{"compound": "InTi2F8", "space_group": "Immm", "method": "r2SCAN+U", "net spin moment [Bohr magnetons per atom]": 0.1}
{"compound": "RbGdCl4", "space_group": "P-1", "method": "r2SCAN+rVV10", "net spin moment [Bohr magnetons per atom]": 0.0}
{"compound": "W2FePd", "space_group": "P-1", "method": "r²SCAN", "remark": "the magnetic order is undecided", "net spin moment [Bohr magnetons per atom]": 0.8}
{"compound": "infinite-layer SrCuO2", "space_group": "P4/mmm", "method": "r²SCAN", "net spin moment [Bohr magnetons per atom]": 0.0}
{"compound": "Ba2GdInSe5", "space_group": "Cmc2_1", "method": "vdW-DF3-opt2", "remark": "in its own antiferromagnetic order", "net spin moment [Bohr magnetons per atom]": 0.0}
{"compound": "Cs3Fe2Cl9", "space_group": "P6_3/mmc", "method": "r2SCAN+U+rVV10", "net spin moment [Bohr magnetons per atom]": 0.0}
{"compound": "La2GeRuO8", "space_group": "C2", "method": "r²SCAN", "net spin moment [Bohr magnetons per atom]": 0.0}
{"compound": "wurtzite BeTe", "space_group": "P6_3mc", "method": "r2SCAN+rVV10", "net spin moment [Bohr magnetons per atom]": 0.0}
{"compound": "Mg4SnB2", "space_group": "R3m", "method": "r²SCAN", "net spin moment [Bohr magnetons per atom]": 0.0}
{"compound": "SrSn4Te5", "space_group": "I4", "method": "r2SCAN+rVV10", "net spin moment [Bohr magnetons per atom]": 0.0}
{"compound": "CsRb4Zn3F12", "space_group": "Im-3m", "method": "r²SCAN", "net spin moment [Bohr magnetons per atom]": 0.1}
{"compound": "MnGa4", "space_group": "Im-3m", "method": "OFR2", "net spin moment [Bohr magnetons per atom]": 0.0}